Simulation summary

## KGdS2 in R-3m
r2SCAN+rVV10 shifted to the HSE06 gap results
photon energy hν at the 1 per micron onset of direct absorption: 3.57 eV
calculated energy difference ΔE (absorption onset minus band gap): 0.33 eV
photon energy hν at the 10 per micron onset of direct absorption: 3.88 eV
coefficient of direct absorption for 589 nm light: 0.00 per μm
photovoltaic efficiency limit of a 0.5 μm film from direct optical transitions: 1.3 %

## RbPbLaBr6 in P-31c
r2SCAN shifted to the HSE06 gap with spin–orbit coupling results
photon energy hν at the 1 per micron onset of direct absorption: 4.72 eV
calculated energy difference ΔE (absorption onset minus band gap): 0.01 eV
photon energy hν at the 10 per micron onset of direct absorption: 4.72 eV
coefficient of direct absorption for 589 nm light: 0.00 per μm
photovoltaic efficiency limit of a 0.5 μm film from direct optical transitions: 0.0 %

## (NH4)2S2O8 in P21/c
r2SCAN+rVV10 shifted to the HSE06 gap results
photon energy hν at the 1 per micron onset of direct absorption: 6.33 eV
calculated energy difference ΔE (absorption onset minus band gap): 0.03 eV
photon energy hν at the 10 per micron onset of direct absorption: 7.29 eV
coefficient of direct absorption for 589 nm light: 0.00 per μm
photovoltaic efficiency limit of a 0.5 μm film from direct optical transitions: 0.0 %

## Br$_{2}$H$_{2}$O$_{2}$PbSr in Cm, #8
r2SCAN shifted to the HSE06 gap results
photon energy hν at the 1 per micron onset of direct absorption: 4.22 eV
calculated energy difference ΔE (absorption onset minus band gap): 0.02 eV
photon energy hν at the 10 per micron onset of direct absorption: 4.78 eV
coefficient of direct absorption for 589 nm light: 0.00 per μm
photovoltaic efficiency limit of a 0.5 μm film from direct optical transitions: 0.0 %

## C$_{10}$H$_{12}$CdN$_{10}$O$_{4}$S$_{2}$ in P2$_{1}$/c, #14
r2SCAN+rVV10 shifted to the HSE06 gap results
photon energy hν at the 1 per micron onset of direct absorption: 5.04 eV
calculated energy difference ΔE (absorption onset minus band gap): 0.02 eV
photon energy hν at the 10 per micron onset of direct absorption: 5.76 eV
coefficient of direct absorption for 589 nm light: 0.00 per μm
photovoltaic efficiency limit of a 0.5 μm film from direct optical transitions: 0.0 %

## BaO$_{6}$PtSe in P312, #149
r2SCAN shifted to the HSE06 gap results
photon energy hν at the 1 per micron onset of direct absorption: 4.00 eV
calculated energy difference ΔE (absorption onset minus band gap): 0.15 eV
photon energy hν at the 10 per micron onset of direct absorption: 4.31 eV
coefficient of direct absorption for 589 nm light: 0.00 per μm
photovoltaic efficiency limit of a 0.5 μm film from direct optical transitions: 0.1 %

## DyEr$_{2}$Li$_{3}$S$_{6}$ in C2/m, #12
r2SCAN shifted to the HSE06 gap results
remark: 4f levels left out
photon energy hν at the 1 per micron onset of direct absorption: 3.94 eV
calculated energy difference ΔE (absorption onset minus band gap): 1.05 eV
photon energy hν at the 10 per micron onset of direct absorption: 4.00 eV
coefficient of direct absorption for 589 nm light: 0.00 per μm
photovoltaic efficiency limit of a 0.5 μm film from direct optical transitions: 0.0 %

## Li$_{8}$O$_{6}$Pt in R-3, #148
r2SCAN shifted to the HSE06 gap results
photon energy hν at the 1 per micron onset of direct absorption: 4.16 eV
calculated energy difference ΔE (absorption onset minus band gap): 0.14 eV
photon energy hν at the 10 per micron onset of direct absorption: 4.44 eV
coefficient of direct absorption for 589 nm light: 0.00 per μm
photovoltaic efficiency limit of a 0.5 μm film from direct optical transitions: 0.0 %